1. Al2 Cu1 Rh1 (#123): PBEsol unit cell volume 52.25 Å³, number of formula units Z 1
2. Mo7 Ti1 (#229): r2SCAN-L unit cell volume (Z = 2) 252.3 Å³
3. Li2SrPb (Fm-3m): r2SCAN+rVV10 unit cell volume (Z = 4) 374.2 Å³
4. Br5 Cs2 Nb1 O1 (#63): r²SCAN unit cell volume (Z = 4) 1235 Å³, volume per atom 34.30 Å³
5. Al1 Ru4 Si3 (#139): r²SCAN unit cell volume (16 atoms) 199.4 Å³
6. Fe5S4 (I4/m): SOGGA unit cell volume 213.8 Å³, number of formula units Z 2, volume per atom 11.88 Å³
7. Ag2HgSiSe4 (I-42m): r2SCAN+rVV10 unit cell volume 406.6 Å³, number of atoms in the cell 16, volume per atom 25.41 Å³
8. Cs1 H1 Se1 (#160): r2SCAN+rVV10 unit cell volume (hexagonal axes) 288.4 Å³, number of atoms in the cell 9
9. Ba2TiSnO6 (Pmm2): PBE unit cell volume (Z = 1) 139.7 Å³
10. In1 Lu1 S2 (#166): r²SCAN unit cell volume (hexagonal axes, 12 atoms) 295.0 Å³, volume per atom 24.58 Å³
11. Bi2 Cl2 O4 Si1 (#15): r2SCAN+rVV10 unit cell volume 625.0 Å³, number of atoms in the cell 36
12. Au2 Cl6 Ra1 (#71): SCAN+rVV10 unit cell volume 498.4 Å³, number of formula units Z 2
13. In1 O4 V1 (#88): MACE-MPA-0 (machine-learned potential) unit cell volume (Z = 4) 275.0 Å³
14. Au2 Sc1 Sn1 (#139): AM05 unit cell volume (Z = 2) 152.8 Å³
15. Cs2 Sb1 Tl1 (#11): PBEsol unit cell volume (Z = 2) 379.7 Å³, volume per atom 47.46 Å³
16. Ag2 Ga2 S1 Te3 (#5): PBEsol unit cell volume 437.2 Å³, number of formula units Z 2
17. NiPt (P-6m2): PBEsol unit cell volume 26.11 Å³, number of atoms in the cell 2, volume per atom 13.05 Å³
18. La1 O6 Pd2 V1 (#2): r²SCAN unit cell volume 579.2 Å³, number of formula units Z 4
19. N1 Nb1 (#186): r²SCAN unit cell volume 52.51 Å³, number of formula units Z 2
20. D03 Fe₃Ge: MACE-MPA-0 (machine-learned potential) unit cell volume (16 atoms) 191.7 Å³
21. Br2 Cs1 Rb1 (#164): MACE-MPA-0 (machine-learned potential) unit cell volume 187.9 Å³, number of formula units Z 1
22. Co1 Ge1 Ni1 Si1 (#6): r²SCAN unit cell volume (8 atoms) 98.98 Å³
23. Ga4 La2 Sc1 Y1 (#123): r²SCAN unit cell volume (8 atoms) 188.9 Å³
24. Hf1 Se8 Ti3 (#164): r2SCAN+D3(BJ) unit cell volume 271.5 Å³, number of formula units Z 1, volume per atom 22.63 Å³